When MgIn₂Se₄ [No. 166] is calculated with r2SCAN, the unit cell volume (hexagonal axes, 21 atoms) is 586.5 Å³.

When thenardite (Na₂SO₄) is calculated with RPBE, the unit cell volume is 789.6 Å³ and the number of atoms in the cell is 56.

We ran r2SCAN on TaPd₂ [No. 63] and found that its unit cell volume (Z = 4) is 189.4 Å³.

We ran r2SCAN on CaMgGe [No. 62] and found that its unit cell volume (12 atoms) is 277.3 Å³.

We ran PBEsol on NbNBr [No. 31] and found that its unit cell volume (6 atoms) is 132.7 Å³.

We ran WC on SiC [P3m1] and found that its unit cell volume is 85.46 Å³ and its number of formula units Z is 4.

When SrHfCu₁₀ [No. 191] is calculated with LDA, the unit cell volume (Z = 1) is 162.1 Å³.

We ran PBEsol on Pt4SiGe3 [Cm] and found that its unit cell volume (16 atoms) is 269.0 Å³.

We ran r2SCAN+rVV10 on CsCl-type NaF and found that its unit cell volume (Z = 1) is 21.44 Å³ and its volume per atom is 10.72 Å³.

We ran r2SCAN on ZrNiAl [No. 190] and found that its unit cell volume (Z = 6) is 285.1 Å³.

We ran r2SCAN on SrAl [No. 59] and found that its unit cell volume is 606.8 Å³ and its number of formula units Z is 10.

When Ag₃TiF₇ [No. 160] is calculated with PET-MAD-S 1.6 (machine-learned potential), the unit cell volume (hexagonal axes, Z = 3) is 433.7 Å³.

When K₂TaSbO₆ [No. 123] is calculated with MACE-MPA-0 (machine-learned potential), the unit cell volume (10 atoms) is 130.5 Å³.

When Li₈SiO₆ [No. 185] is calculated with rigid-ion Morse (force field), the unit cell volume is 277.5 Å³ and the number of formula units Z is 2.

We ran PET-OMat-S (machine-learned potential) on InGa2P2Sb [I-4m2] and found that its unit cell volume (12 atoms) is 307.8 Å³.

When InB₂N₂P [No. 156] is calculated with LDA, the unit cell volume is 141.4 Å³ and the number of formula units Z is 2.